DFT results

Crystal	Space group	Functional	Remark	Result
Sc3CoCu2	P4/mmm, #123	PBEsol+SOC	-	net moment 0.19 μB/formula unit
In3PS3	Pmn21	r2SCAN+rVV10	-	net magnetic moment 0.00 μB per formula unit
La3HgN	C2/m, #12	DFT-r2SCAN	-	total magnetic moment 0.00 μB/formula unit
Ti3Al2	R-3m	DFT-r2SCAN	-	net moment 1.48 μB/formula unit
Ti2VMoTe8	Pmm2, #25	r2SCAN+rVV10	another spin order may be lower	total magnetic moment per formula unit 0.76 μB
CoNiAl	F-43m, #216	DFT-PBEsol	another spin order may be lower	magnetic moment 1.58 μB per formula unit
IrPtInSb	Pmn2_1, #31	DFT-r2SCAN	-	total magnetic moment 0.00 μB/formula unit
Pb4(CO3)I6·H2O	P2_1/m, #11	r2SCAN+rVV10	-	net moment per formula unit 0.00 μB